{"compound": "Bi(01-15)/Pb2ZrTiO6(110) [perovskite (100)] interface", "method": "r2SCAN+rVV10", "shortest distance across [Å]": 3.08, "interface dipole [eV]": 0.01}
{"compound": "MoSi2(001)/AlN(10-10) interface", "method": "r2SCAN+rVV10", "shortest distance across [Å]": 1.82, "interface dipole [eV]": 1.04}
{"compound": "Ti5Si4(001)/SrPo(100) interface", "method": "r2SCAN+rVV10", "shortest distance across [Å]": 2.76, "interface dipole [eV]": 0.35}
{"compound": "P63/mmc AuSn(0001) on Fm-3m ZrO2(111)", "method": "r2SCAN+rVV10", "shortest distance across [Å]": 2.20}
{"compound": "R-3m Sb(0001) on I-42m Cu2HgGeS4(110)", "method": "r2SCAN+rVV10", "shortest distance across [Å]": 2.48, "interface dipole [eV]": -0.98}
{"compound": "Mo(110)/MgPdF6(01-12) interface", "method": "r2SCAN+rVV10", "shortest distance across [Å]": 2.05, "interface dipole [eV]": -3.23}
{"compound": "Fm-3m VH2(111) on Pn-3m Cu2O(111)", "method": "r2SCAN+rVV10", "shortest distance across [Å]": 2.02, "interface dipole [eV]": 0.06}
{"compound": "Ba2Nb5O9(001)/BaZrO3(100) interface", "method": "r2SCAN+rVV10", "shortest distance across [Å]": 2.08, "interface dipole [eV]": 1.66}
{"compound": "Ni3S2(01-12)/InN(11-20) interface", "method": "r2SCAN+rVV10", "shortest distance across [Å]": 1.83, "interface dipole [eV]": 0.350}
{"compound": "Fm-3m Rh2P(110) on P212121 Ag2SiO3(001)", "method": "r2SCAN+rVV10", "shortest distance across [Å]": 2.06, "interface dipole [eV]": -0.31}
{"compound": "hexagonal C(0001)/K3Sb(0001) interface", "method": "r2SCAN+rVV10", "shortest distance across [Å]": 2.95, "interface dipole [eV]": 1.69}
{"compound": "Ta5B6(010)/Zr2InN(0001) interface", "method": "r2SCAN+rVV10", "shortest distance across [Å]": 2.17}
{"compound": "Ti2GaN(0001)/BP(110) interface", "method": "r2SCAN+rVV10", "shortest distance across [Å]": 2.18, "interface dipole [eV]": -0.38}
{"compound": "SiC2N4(100)/ZnSb2O6(100) interface", "method": "r2SCAN+rVV10", "shortest distance across [Å]": 1.65}
{"compound": "P4/mmm CoPt(001) on I-42m Cu2CdGeTe4(001)", "method": "r2SCAN+rVV10", "shortest distance across [Å]": 2.33, "interface dipole [eV]": 0.11}
{"compound": "Fm-3m CoSi2(110) on Cc Cu2GeSe3(010)", "method": "r2SCAN+rVV10", "shortest distance across [Å]": 2.32, "interface dipole [eV]": 0.119}
{"compound": "Pt(100)/NaHoS2(10-14) interface", "method": "r2SCAN+rVV10", "shortest distance across [Å]": 2.34, "interface dipole [eV]": 1.86}
{"compound": "MgAl2O4(100)/CaSe(100) interface", "method": "r2SCAN+rVV10", "shortest distance across [Å]": 2.15}
{"compound": "AgLaOS(001)/SnO2(110) interface", "method": "r2SCAN+rVV10", "shortest distance across [Å]": 2.18}
{"compound": "PtSn(10-10)/KCuO2(110) interface", "method": "r2SCAN+rVV10", "shortest distance across [Å]": 2.19, "interface dipole [eV]": 1.81}
{"compound": "NiMnSb(110)/Ag2SO4(011) interface", "method": "r2SCAN+rVV10", "shortest distance across [Å]": 2.02, "interface dipole [eV]": -0.35}
{"compound": "Al(100)/PbTe(100) interface", "method": "r2SCAN+rVV10", "shortest distance across [Å]": 2.80, "interface dipole [eV]": 0.291}
{"compound": "Sm(0001)/hexagonal GaN(10-10) interface, lattice match 3", "method": "r2SCAN+rVV10", "shortest distance across [Å]": 2.46, "interface dipole [eV]": -0.602}
{"compound": "PdF4(110)/Si(111) interface", "method": "r2SCAN+rVV10", "shortest distance across [Å]": 1.59}
{"compound": "ScAl3(110)/ZnSiAs2(101) interface", "method": "r2SCAN+rVV10", "shortest distance across [Å]": 2.38, "interface dipole [eV]": -0.80}
{"compound": "trigonal SiO2(10-10)/SrSi6N8(010) interface", "method": "r2SCAN+rVV10", "shortest distance across [Å]": 1.64}
{"compound": "VRh3(100)/SiGe(110) interface, lattice match 2", "method": "r2SCAN+rVV10", "shortest distance across [Å]": 2.32, "interface dipole [eV]": -0.247}
{"compound": "SiO2(110) (I-42d)/Gd3BiO3(001) interface", "method": "r2SCAN+rVV10", "shortest distance across [Å]": 1.63}
{"compound": "Fe(100)/tetragonal GeO2(100) interface", "method": "r2SCAN+rVV10", "shortest distance across [Å]": 1.94, "interface dipole [eV]": -1.87}
{"compound": "NbP(001)/monoclinic ZrO2(11-1) interface", "method": "r2SCAN+rVV10", "shortest distance across [Å]": 2.11}
{"compound": "NiSi2(110)/Ag2O(110) interface", "method": "r2SCAN+rVV10", "shortest distance across [Å]": 1.62, "interface dipole [eV]": 0.0368}
{"compound": "TaS2(0001)/TaAs(001) interface", "method": "r2SCAN+rVV10", "shortest distance across [Å]": 2.40, "contact potential [eV]": 1.66}